DFT results

At the r²SCAN level, tetragonal CrRh6Pt (space group P4/mmm) shows a saturation magnetisation μ_0M_s of 0.042 T and a P(EF) of 20 %.

At the r2SCAN+rVV10 level, MnVSe4 (space group P2/m) shows a saturation magnetisation μ_0M_s of 0.39 T and a P(EF) of 63 %.

According to r²SCAN, trigonal ZrTaC (space group P3m1) has a saturation magnetisation μ_0M_s of 0.15 T and a P(EF) of -43 %.

According to r²SCAN, monoclinic Na2CeBiS4 (space group P2/m) has a saturation magnetisation μ_0M_s of 0.060 T.

According to r²SCAN, tetragonal Cr2Mn3Al (space group P4/mmm) has a saturation magnetisation μ_0M_s of 0.66 T and a P(EF) of -24 %.

At the r2SCAN+U level, tetragonal MgInVO4 (space group P41) shows a saturation magnetisation μ_0M_s of 0.28 T.

According to r²SCAN, orthorhombic La4CuSi3 (space group Pmm2) has a saturation magnetisation μ_0M_s of 0.001 T and a P(EF) of 33 %.

According to r2SCAN+rVV10, tetragonal Ba4TaAs4 (space group P42/nmc) has a saturation magnetisation μ_0M_s of 0.037 T and a P(EF) of 66 %.

According to r2SCAN+U, triclinic Sc7V9O24 (space group P1) has a saturation magnetisation μ_0M_s of 0.47 T.

At the r²SCAN level, Ba2Sr5Zn (space group Pbam) shows a saturation magnetisation μ_0M_s of 0.022 T and a P(EF) of -35 %.

At the r2SCAN+U level, Sc3CrO6 (space group R-3) shows a saturation magnetisation μ_0M_s of 0.31 T.

According to r²SCAN, monoclinic Hf2TiFe2Pd2As4 (space group Pm) has a saturation magnetisation μ_0M_s of 0.26 T and a P(EF) of -53 %.

At the r²SCAN level, tetragonal Ni9In2Ga (space group P4/mmm) shows a saturation magnetisation μ_0M_s of 0.22 T and a P(EF) of -64 %.

At the r²SCAN level, monoclinic Ag4MgPd3O8 (space group C2/m) shows a saturation magnetisation μ_0M_s of 0.044 T and a P(EF) of 4 %.

According to r²SCAN, monoclinic Na2CrNpSe4 (space group P2/m) has a saturation magnetisation μ_0M_s of 0.43 T and a P(EF) of 100 %.

At the r²SCAN level, monoclinic La2AgSn (space group P21/m) shows a saturation magnetisation μ_0M_s of 0.092 T and a P(EF) of 48 %.

At the r2SCAN+rVV10 level, tetragonal CaCeBi (space group I4/mmm) shows a saturation magnetisation μ_0M_s of 0.22 T.

According to r²SCAN, cubic Fe3PtO (space group Pm-3m) has a saturation magnetisation μ_0M_s of 1.92 T and a P(EF) of -67 %.

At the r²SCAN level, Fe5Rh (space group Cmmm) shows a saturation magnetisation μ_0M_s of 2.34 T and a P(EF) of -53 %.

At the r²SCAN level, cubic Na2Mg2F7 (space group Fd-3m) shows a saturation magnetisation μ_0M_s of 0.086 T and a P(EF) of -100 %.

At the r2SCAN+U level, RbCrV2O7 (space group P2/c) shows a saturation magnetisation μ_0M_s of 0.25 T.

At the r²SCAN level, tetragonal Ni4Pt5Ag (space group P4/mmm) shows a saturation magnetisation μ_0M_s of 0.46 T and a P(EF) of -57 %.

At the r²SCAN level, orthorhombic Mn3Ta2S8 (space group Pbam) shows a saturation magnetisation μ_0M_s of 0.40 T and a P(EF) of -100 %.

According to r²SCAN, cubic CoMn2S4 (space group Fd-3m) has a saturation magnetisation μ_0M_s of 0.48 T and a P(EF) of 100 %.

According to r²SCAN, RbKNbF6 (space group P-31c) has a saturation magnetisation μ_0M_s of 0.066 T.

According to r²SCAN, hexagonal ZrCr3Ge2 (space group P63/mmc) has a saturation magnetisation μ_0M_s of 0.25 T and a P(EF) of -98 %.

At the r²SCAN level, WMo3Cr4 (space group Pmmm) shows a saturation magnetisation μ_0M_s of 0.083 T and a P(EF) of -9 %.

According to r²SCAN, monoclinic ZrFe3Zn9 (space group C2/m) has a saturation magnetisation μ_0M_s of 0.16 T and a P(EF) of -16 %.

At the r²SCAN level, Ac2MnSbS6 (space group P21/c) shows a saturation magnetisation μ_0M_s of 0.20 T and a P(EF) of 21 %.

At the r2SCAN+U level, MgV5O10 (space group P1) shows a saturation magnetisation μ_0M_s of 0.47 T.

According to r²SCAN, tetragonal Ba2Sr2Mg (space group I4/mmm) has a saturation magnetisation μ_0M_s of 0.022 T and a P(EF) of -13 %.

At the r²SCAN level, monoclinic NaGdAs2O7 (space group C2) shows a saturation magnetisation μ_0M_s of 0.50 T.